DFT results

Compound & Space group & Method & Result & observed \\
\hline
tetragonal Au$_4$LaY$_5$ & P4/mmm & r2SCAN & E$_{hull}$ 72 meV atom⁻¹; cohesive energy 4.55 eV atom⁻¹; density of states at the Fermi level 0.76 per eV per atom; bare linear specific-heat coefficient γ$_b$ 17.9 mJ/(mol K²); density ρ 8.87 g cm⁻³; E$_{form}$ (SOC) -0.748 eV atom⁻¹ & - \\
orthorhombic NiSn$_2$Sr & Cmcm & r2SCAN & E$_{hull}$ 0.0 meV atom⁻¹; cohesive energy 3.76 eV atom⁻¹; density of states at the Fermi level 0.49 per eV per atom; bare linear specific-heat coefficient γ$_b$ 4.60 mJ/(mol K²); density ρ 6.54 g cm⁻³; E$_{form}$ (SOC) -0.519 eV atom⁻¹ & - \\
monoclinic C$_2$NSe$_3$Zr$_6$ & C2/m & r2SCAN & E$_{hull}$ 92 meV atom⁻¹; cohesive energy 6.56 eV atom⁻¹; density of states at the Fermi level 0.56 per eV per atom; bare linear specific-heat coefficient γ$_b$ 16.0 mJ/(mol K²); density ρ 6.89 g cm⁻³ & - \\
tetragonal Ag$_4$Ca$_5$Sn & P4/mmm & r2SCAN & E$_{hull}$ 65 meV atom⁻¹; cohesive energy 2.89 eV atom⁻¹; density of states at the Fermi level 0.64 per eV per atom; bare linear specific-heat coefficient γ$_b$ 15.1 mJ/(mol K²); density ρ 4.86 g cm⁻³; E$_{form}$ (SOC) -0.371 eV atom⁻¹ & - \\
orthorhombic Ca$_2$Pd$_7$Si$_4$ & Pmn2$_1$ & r2SCAN & E$_{hull}$ 0.0 meV atom⁻¹; cohesive energy 4.77 eV atom⁻¹; density of states at the Fermi level 0.33 per eV per atom; bare linear specific-heat coefficient γ$_b$ 10.1 mJ/(mol K²); density ρ 7.14 g cm⁻³ & - \\
monoclinic SbTe$_3$ & C2/m & r²SCAN+rVV10 & E$_{hull}$ 111 meV atom⁻¹; cohesive energy 2.55 eV atom⁻¹; density of states at the Fermi level 0.56 per eV per atom; bare linear specific-heat coefficient γ$_b$ 5.28 mJ/(mol K²); density ρ 6.70 g cm⁻³; E$_{form}$ (SOC) 0.028 eV atom⁻¹ & - \\
orthorhombic IrRhV & Cmcm & r2SCAN & E$_{hull}$ 79 meV atom⁻¹; cohesive energy 6.18 eV atom⁻¹; density of states at the Fermi level 0.97 per eV per atom; bare linear specific-heat coefficient γ$_b$ 6.84 mJ/(mol K²); density ρ 14.07 g cm⁻³; E$_{form}$ (SOC) -0.439 eV atom⁻¹ & - \\
monoclinic C$_2$PSc$_6$Se$_3$ & C2/m & r2SCAN & E$_{hull}$ 16 meV atom⁻¹; cohesive energy 5.73 eV atom⁻¹; density of states at the Fermi level 0.20 per eV per atom; bare linear specific-heat coefficient γ$_b$ 5.8 mJ/(mol K²); density ρ 4.46 g cm⁻³ & - \\
Sc2CoIn8 & P4/mmm & r2SCAN & E$_{hull}$ 0.0 meV atom⁻¹; cohesive energy 3.20 eV atom⁻¹; density of states at the Fermi level 0.39 per eV per atom; bare linear specific-heat coefficient γ$_b$ 10.0 mJ/(mol K²); density ρ 7.48 g cm⁻³ & - \\
hexagonal Hf$_5$OSn$_3$ & P6$_3$/mcm & r2SCAN & E$_{hull}$ 65 meV atom⁻¹; cohesive energy 5.87 eV atom⁻¹; density of states at the Fermi level 0.47 per eV per atom; bare linear specific-heat coefficient γ$_b$ 10.08 mJ/(mol K²); density ρ 12.26 g cm⁻³; E$_{form}$ (SOC) -0.933 eV atom⁻¹ & - \\
hexagonal CuGa$_3$Ge$_2$Mg$_3$ & P$\bar{6}$2m & r2SCAN & E$_{hull}$ 67 meV atom⁻¹; cohesive energy 2.95 eV atom⁻¹; density of states at the Fermi level 0.23 per eV per atom; bare linear specific-heat coefficient γ$_b$ 4.95 mJ/(mol K²); density ρ 5.21 g cm⁻³ & - \\
cubic PtRhZn$_2$ & Fm$\bar{3}$m & r2SCAN & E$_{hull}$ 0.0 meV atom⁻¹; cohesive energy 4.10 eV atom⁻¹; density of states at the Fermi level 0.30 per eV per atom; bare linear specific-heat coefficient γ$_b$ 2.80 mJ/(mol K²); density ρ 13.06 g cm⁻³; E$_{form}$ (SOC) -0.563 eV atom⁻¹ & - \\
orthorhombic La$_3$MgN & Cmmm & r²SCAN+rVV10 & E$_{hull}$ 24 meV atom⁻¹; cohesive energy 4.56 eV atom⁻¹; density of states at the Fermi level 0.82 per eV per atom; bare linear specific-heat coefficient γ$_b$ 9.65 mJ/(mol K²); density ρ 5.48 g cm⁻³ & - \\
tetragonal GeVY & P4/nmm & r2SCAN & E$_{hull}$ 69 meV atom⁻¹; cohesive energy 4.88 eV atom⁻¹; density of states at the Fermi level 0.39 per eV per atom; bare linear specific-heat coefficient γ$_b$ 2.79 mJ/(mol K²); density ρ 6.05 g cm⁻³ & - \\
orthorhombic Li$_2$Sn & Cmcm & r2SCAN & E$_{hull}$ 6 meV atom⁻¹; cohesive energy 2.55 eV atom⁻¹; density of states at the Fermi level 0.16 per eV per atom; bare linear specific-heat coefficient γ$_b$ 1.11 mJ/(mol K²); density ρ 3.94 g cm⁻³; E$_{form}$ (SOC) -0.408 eV atom⁻¹ & - \\
orthorhombic As$_4$La$_3$Pt$_4$ & Immm & r2SCAN & E$_{hull}$ 103 meV atom⁻¹; cohesive energy 5.38 eV atom⁻¹; density of states at the Fermi level 0.34 per eV per atom; bare linear specific-heat coefficient γ$_b$ 8.9 mJ/(mol K²); density ρ 10.55 g cm⁻³; E$_{form}$ (SOC) -1.178 eV atom⁻¹ & - \\
cubic NiRuScZr & F$\bar{4}$3m & r2SCAN & E$_{hull}$ 52 meV atom⁻¹; cohesive energy 5.71 eV atom⁻¹; density of states at the Fermi level 0.62 per eV per atom; bare linear specific-heat coefficient γ$_b$ 5.80 mJ/(mol K²); density ρ 7.46 g cm⁻³ & - \\
Y3Co2Pt & P4/mmm & r2SCAN & E$_{hull}$ 56 meV atom⁻¹; cohesive energy 5.09 eV atom⁻¹; density of states at the Fermi level 0.39 per eV per atom; bare linear specific-heat coefficient γ$_b$ 5.46 mJ/(mol K²); density ρ 8.00 g cm⁻³; E$_{form}$ (SOC) -0.498 eV atom⁻¹ & - \\
tetragonal Ge$_2$LaMn$_2$ & I4/mmm & r2SCAN & E$_{hull}$ 0.0 meV atom⁻¹; density of states at the Fermi level 0.42 per eV per atom; bare linear specific-heat coefficient γ$_b$ 5.00 mJ/(mol K²); density ρ 6.63 g cm⁻³ & - \\
tetragonal MoNb$_7$ & P4/mmm & r2SCAN & E$_{hull}$ 7 meV atom⁻¹; cohesive energy 6.36 eV atom⁻¹; density of states at the Fermi level 1.20 per eV per atom; bare linear specific-heat coefficient γ$_b$ 22.64 mJ/(mol K²); density ρ 8.78 g cm⁻³ & - \\
HfZrPt2Cu2In2 & P-4m2 & r2SCAN & E$_{hull}$ 37 meV atom⁻¹; cohesive energy 5.14 eV atom⁻¹; density of states at the Fermi level 0.34 per eV per atom; bare linear specific-heat coefficient γ$_b$ 6.40 mJ/(mol K²); density ρ 12.34 g cm⁻³; E$_{form}$ (SOC) -0.638 eV atom⁻¹ & - \\
Cu3ZrS4 & Amm2 & r2SCAN & E$_{hull}$ 35 meV atom⁻¹; cohesive energy 4.46 eV atom⁻¹; density of states at the Fermi level 0.52 per eV per atom; bare linear specific-heat coefficient γ$_b$ 9.68 mJ/(mol K²); density ρ 4.72 g cm⁻³ & - \\
rhombohedral GaSc$_4$Zn$_3$ & R$\bar{3}$m & r2SCAN & E$_{hull}$ 0.0 meV atom⁻¹; cohesive energy 3.40 eV atom⁻¹; density of states at the Fermi level 0.75 per eV per atom; bare linear specific-heat coefficient γ$_b$ 14.08 mJ/(mol K²); density ρ 5.00 g cm⁻³ & - \\
Mn2VGe & Fm-3m & r2SCAN & E$_{hull}$ 0.0 meV atom⁻¹; cohesive energy 4.00 eV atom⁻¹; density of states at the Fermi level 0.25 per eV per atom; bare linear specific-heat coefficient γ$_b$ 2.32 mJ/(mol K²); density ρ 6.98 g cm⁻³ & - \\
tetragonal Nb$_2$PdRh & P4/mmm & r2SCAN & E$_{hull}$ 39 meV atom⁻¹; cohesive energy 5.98 eV atom⁻¹; density of states at the Fermi level 0.83 per eV per atom; bare linear specific-heat coefficient γ$_b$ 7.84 mJ/(mol K²); density ρ 10.36 g cm⁻³ & - \\
EuCrH5 & Pnma & r2SCAN & E$_{hull}$ 0.0 meV atom⁻¹; cohesive energy 2.87 eV atom⁻¹; density of states at the Fermi level 0.10 per eV per atom; bare linear specific-heat coefficient γ$_b$ 1.68 mJ/(mol K²); density ρ 5.34 g cm⁻³ & - \\
Tl2UTe3 & C2/m & r²SCAN+rVV10 & E$_{hull}$ 0.0 meV atom⁻¹; cohesive energy 3.74 eV atom⁻¹; density of states at the Fermi level 0.17 per eV per atom; bare linear specific-heat coefficient γ$_b$ 2.40 mJ/(mol K²); density ρ 8.00 g cm⁻³; E$_{form}$ (SOC) -0.669 eV atom⁻¹ & - \\
tetragonal Ir$_{12}$NiRh$_3$ & P4/mmm & r2SCAN & E$_{hull}$ 33 meV atom⁻¹; cohesive energy 6.64 eV atom⁻¹; density of states at the Fermi level 0.95 per eV per atom; bare linear specific-heat coefficient γ$_b$ 35.8 mJ/(mol K²); density ρ 19.91 g cm⁻³; E$_{form}$ (SOC) -0.001 eV atom⁻¹ & - \\
Sr2AuGa & Amm2 & r2SCAN & E$_{hull}$ 59 meV atom⁻¹; cohesive energy 3.07 eV atom⁻¹; density of states at the Fermi level 0.76 per eV per atom; bare linear specific-heat coefficient γ$_b$ 7.16 mJ/(mol K²); density ρ 6.04 g cm⁻³; E$_{form}$ (SOC) -0.614 eV atom⁻¹ & - \\
Ba2CuAu2 & C2/m & r2SCAN & E$_{hull}$ 46 meV atom⁻¹; cohesive energy 3.55 eV atom⁻¹; density of states at the Fermi level 0.54 per eV per atom; bare linear specific-heat coefficient γ$_b$ 6.40 mJ/(mol K²); density ρ 8.23 g cm⁻³; E$_{form}$ (SOC) -0.583 eV atom⁻¹ & - \\
tetragonal Al$_3$Mn & I4/mmm & r2SCAN & E$_{hull}$ 28 meV atom⁻¹; cohesive energy 3.70 eV atom⁻¹; density of states at the Fermi level 0.33 per eV per atom; bare linear specific-heat coefficient γ$_b$ 3.08 mJ/(mol K²); density ρ 3.85 g cm⁻³ & Al3Mn (phase not stated): density = 3.896 g/cm³ (X-ray) \\
monoclinic AuMgPd & Cm & r2SCAN & E$_{hull}$ 13 meV atom⁻¹; cohesive energy 3.66 eV atom⁻¹; density of states at the Fermi level 0.23 per eV per atom; bare linear specific-heat coefficient γ$_b$ 1.65 mJ/(mol K²); density ρ 11.15 g cm⁻³; E$_{form}$ (SOC) -0.589 eV atom⁻¹ & - \\